DFT results

Formula & Space group & System & Theory & Remark & Formation energy per atom [eV per atom] \\
\hline
TlCuHfSe₃ & Cmcm, no. 63 & - & r2SCAN-L & doubtful: it includes the strain energy of another functional's geometry & -0.9 \\
Tl₃PS₄ & Pnma, no. 62 & - & HSEsol & - & -0.5 \\
LiNbBr₆ & R3̄, no. 148 & - & r2SCAN+rVV10 & - & -1.2 \\
Y₁₂Ni₆Sn & Im3̄, no. 204 & - & r2SCAN & - & -0.4 \\
Na₂Ba₃ & I4/mmm, no. 139 & - & r2SCAN+rVV10 & - & 0.0 \\
Hf₃Mo₄N₇ & C2/m, no. 12 & - & vdW-DF2 & doubtful: it includes the strain energy of another functional's geometry & -0.8 \\
MgCdSe₂ & P3m1, no. 156 & - & r2SCAN+rVV10 & - & -1.1 \\
A15 Ti₃Pt & - & - & PET-OMat-S (machine-learned potential) & - & -0.7 \\
SrAg₂IrF₈ & P2/m, no. 10 & - & LDA & doubtful: it includes the strain energy of another functional's geometry & -2.2 \\
Lu₃InS & Pm3̄m, no. 221 & - & PBEsol & - & -0.8 \\
LiCrBr4 & P2/m & - & rVV10 & - & -1.3 \\
corundum-type Mg₄Ta₂O₉ & - & P3̄c1 configuration, 50% heteroatomic pairs & SevenNet-l3i5 (machine-learned potential) & - & -2.8 \\